Q: What does DFT-r2SCAN give for phase Egg (AlSiO<sub>3</sub>(OH))?
A: The Fröhlich coupling constant α for electrons is 1.66, the polaronic binding energy of a conduction electron is 186 meV, the polaronic electron mass is 0.58 mₑ, the hole–LO-phonon Fröhlich coupling α<sub>h</sub> is 4.33, the hole-polaron binding energy E<sub>b</sub> is 510 meV and the effective LO phonon energy ħω_LO is 110 meV.

Q: What does DFT-r2SCAN give for the (010) surface of LaMgFe2Al7 (Pbam) (ending in Al over LaAl2)?
A: The work function is 4.1 eV.

Task: estimate the r²SCAN+rVV10 result for amorphous 85.2In<sub>2</sub>O<sub>3</sub>-14.8HfO<sub>2</sub> (mol%) (remark: a learned potential made the glass; this method failed its lab check; its conductivities tend to be low).
Answer: k<sub>AF</sub> (T = 300 K) 0.813 W/(m K) and thermal diffusivity α at 300 K 0.326 mm²/s

Q: What does r²SCAN shifted to the HSE06 gap give for trigonal MnCm<sub>6</sub>Si<sub>2</sub>S<sub>14</sub> (P3)?
A: The computed offset of the absorption onset above the band gap is 0.08 eV, the photon energy at which the direct absorption coefficient reaches 10 μm⁻¹ is 3.11 eV, the optical absorption coefficient for vertical transitions at a wavelength of 589 nm is 0.00 per μm and the ideal solar cell efficiency η (thickness L = 0.5 μm, direct absorption) is 8.6 %.

Task: estimate the DFT-r2SCAN result for double perovskite LiLa<sub>2</sub>NbO<sub>6</sub>.
Answer: La quadrupolar coupling constant C<sub>Q</sub> (absolute value) 57.0 MHz, highest ν<sub>NQR</sub>(La) 12.1 MHz, Nb-site V<sub>zz</sub> -1.57 ×10²¹ V/m², η<sub>Q</sub>(Nb) 0.94, Nb quadrupolar coupling constant C<sub>Q</sub> (absolute value) 12.1 MHz and highest ν<sub>NQR</sub>(Nb) 1.87 MHz

Q: What does DFT-r2SCAN give for Cs2KInBr4 (P2/m) (at 6 GPa)?
A: The lowest q = 0 optical phonon frequency ν<sub>opt</sub> (minus sign if imaginary) is -37.90 cm⁻¹, the mean clamped-ion dielectric constant is 3.607 and the n<sub>avg</sub> (long-wavelength limit, mean over directions) is 1.899.

Task: estimate the DFT-HSE06 result for the (010) surface plane of orthorhombic BaRh<sub>2</sub>In<sub>5</sub> (Immm) (19.5-Å-thick slab).
Answer: work function 3.5 eV

Q: What does r²SCAN-L give for monoclinic AuBi<sub>3</sub>O<sub>6</sub> (P2/m)?
A: The volume per atom is 16 Å³/atom.

Task: estimate the DFT-r2SCAN result for CaZn(CO3)2 (R-3).
Answer: rms atomic displacement of calcium per Cartesian direction at 0 K 0.049 Å, rms atomic displacement of zinc per Cartesian direction at 0 K 0.043 Å, rms atomic displacement of carbon per Cartesian direction at 0 K 0.051 Å and rms atomic displacement of oxygen per Cartesian direction at 0 K 0.061 Å

Task: estimate the DFT-r2SCAN result for BaAlRhO4 (R-3m).
Answer: E<sub>form</sub> -2.3 eV/atom

Q: What does DFT-r2SCAN give for the (130) surface plane of orthorhombic Zr<sub>2</sub>V<sub>3</sub>Si<sub>4</sub> (Pnma)?
A: The surface energy is 2.5 J/m².

Q: What does DFT-r2SCAN give for tetragonal Co<sub>4</sub>Ni<sub>4</sub>Rh (I4/mmm)?
A: The nearest-neighbour spacing d(Ni–Ni) is 2.42 Å, the nearest-neighbour spacing d(Co–Co) is 2.44 Å and the closest Ni–Rh contact distance is 2.52 Å.

Task: estimate the DFT-PBEsol result for CsIrS2 (R-3m).
Answer: volume per atom 22 Å³/atom

Q: What does DFT-PBEsol give for rhombohedral La<sub>2</sub>FeCoO<sub>6</sub> (R-3)?
A: The bulk modulus B is 193 GPa.

Q: What does DFT-r2SCAN give for C14 Laves phase YRe<sub>2</sub>?
A: The plasma frequency ω<sub>p</sub> is 3.95 eV, the Fermi velocity v<sub>F</sub> (rms) is 3.99 ×10⁵ m/s, the figure of merit ρ<sub>0λ</sub> is 13.8 ×10⁻¹⁶ Ω m², the smallest intraband plasma frequency is 3.82 eV, the maximum plasma energy ħω_p is 4.19 eV and the ρ<sub>0λ</sub> along the best axis is 11.8 ×10⁻¹⁶ Ω m².

Q: What does DFT-r2SCAN give for tetragonal Sr<sub>2</sub>TiPd<sub>3</sub>Sb<sub>4</sub> (P-4m2)?
A: The largest local spin moment inside an integration sphere is 0.54 μB.

Q: What does DFT-r2SCAN give for hexagonal Al<sub>2</sub>(SeO<sub>3</sub>)<sub>3</sub> (P6<sub>3</sub>/m)?
A: The mean onsite force constant of the aluminum atoms is 301 N/m, the mean onsite force constant of the selenium atoms is 594 N/m and the mean onsite force constant of the oxygen atoms is 276 N/m.

Q: What does r²SCAN+rVV10 give for triclinic C<sub>12</sub>H<sub>14</sub>N<sub>4</sub>O<sub>6</sub>Zn (P-1)?
A: The nitrogen 2p occupation number per atom is 3.5, the centroid of the occupied N 2p PDOS (E<sub>VBM</sub> = 0) is -4.23 eV, the hydrogen 1s occupation number per atom is 0.6 and the centroid of the occupied H 1s PDOS (E<sub>VBM</sub> = 0) is -5.72 eV.

Q: What does r²SCAN+rVV10 give for Bi2Te3 on SnS2?
A: The interlayer binding energy per unit area is 13.2 meV/Å^2 and the interlayer distance is 3.42 Å.

Task: estimate the DFT (LDA) result for tetragonal Ru<sub>3</sub>Pt<sub>2</sub>Ni (P4/mmm).
Answer: lowest q = 0 optical phonon frequency ν<sub>opt</sub> (minus sign if imaginary) 97.16 cm⁻¹

Q: What does r²SCAN+rVV10 give for triclinic C<sub>13</sub>H<sub>11</sub>BF<sub>2</sub>N<sub>2</sub>O (P-1)?
A: The ΔE<sub>hull</sub> is 226 meV per atom, the cohesive energy is 5.24 eV/atom and the crystal density is 1.52 g/cm3.

Q: What does r²SCAN+rVV10 give for trigonal Cs<sub>3</sub>Pb<sub>2</sub>SnCl<sub>9</sub> (P-3m1)?
A: The computed E<sub>g</sub>^dir is 1.74 eV and the bandgap calculated with spin–orbit coupling (SOC) is 0.75 eV.

Q: What does DFT-PBEsol give for tetragonal Sr<sub>2</sub>CaSbCl<sub>3</sub> (P4/mmm)?
A: The E<sub>form</sub> is -1.9 eV/atom.

Task: estimate the HSE03 result for orthorhombic Hf<sub>4</sub>Ta<sub>4</sub>SiGe<sub>3</sub> (Amm2).
Answer: computed energy band gap 0.0 eV

Task: estimate the DFT-r2SCAN result for rhombohedral MgTi<sub>2</sub>C (R-3m).
Answer: average DOS within approximately ±0.2 eV of the Fermi level 0.521 states/eV per atom and mean Fermi speed 2.913 10⁵ m/s

Q: What does DFT-r2SCAN give for monoclinic LiTa<sub>3</sub>O<sub>8</sub> (P2<sub>1</sub>/c)?
A: The average Bader volume of Li is 3.3 Å3, the average Bader volume of Ta is 9.2 Å3 and the average Bader volume of O is 13.3 Å3.

Task: estimate the DFT-HSE06 result for Al4SnSiSe2 (I-4).
Answer: Hill shear modulus 31.47 GPa, Young's modulus (Voigt–Reuss–Hill average) 80.01 GPa, energy relative to the composition-weighted average of Al<sub>2</sub>SiSe and Al<sub>2</sub>SnSe in their I-42d forms 12.08 meV per atom, Poisson's ratio (Voigt–Reuss–Hill average) 0.271, polycrystalline longitudinal sound velocity 5.412 km/s and v<sub>t</sub> (polycrystal) 3.033 km/s

Q: What does BEEF-vdW give for trigonal In<sub>2</sub>Bi<sub>2</sub>Se<sub>5</sub> (P-3m1) (biaxially strained by -1.5% in the (0001) plane)?
A: The lowest q = 0 optical phonon frequency ν<sub>opt</sub> (minus sign if imaginary) is -64.12 cm⁻¹.

Q: What does r²SCAN+rVV10 give for HfSe<sub>3</sub>(001) (P2<sub>1</sub>/m) on an InGaP<sub>2</sub>(001) (P-4m2) [zincblende (100)] substrate?
A: The work of separation W<sub>sep</sub> is 0.273 J/m², the shortest distance across the interface is 3.14 Å and the interfacial dipole is -0.397 eV.

Q: What does DFT-r2SCAN give for orthorhombic RbCu<sub>2</sub>VS<sub>4</sub> (Ama2) (remark: signs depend on the cell's orientation)?
A: The Pockels tensor component r<sub>33</sub> is 1.42 pm/V, the Pockels tensor component r<sub>42</sub> is 1.15 pm/V, the Pockels tensor component r<sub>23</sub> is 1.12 pm/V, the Pockels tensor component r<sub>51</sub> is -0.92 pm/V and the Pockels tensor component r<sub>13</sub> is -0.11 pm/V.

Task: estimate the DFT-r2SCAN result for a neutral V vacancy in TiV2Ru (Immm) (V-rich).
Answer: ΔE<sub>f</sub> 3.3 eV

Q: What does DFT-r2SCAN give for the 119Sn Mössbauer spectrum of Y3Rh2IrSn3 (P-62m)?
A: The Sn IS vs. CaSnO<sub>3</sub> or SnO<sub>2</sub> is 1.64 mm/s, the nuclear quadrupole splitting of Sn is -0.27 mm/s, the Sn-site V<sub>zz</sub> is 3.12 ×10²¹ V/m² and the η<sub>Q</sub>(Sn) is 0.46.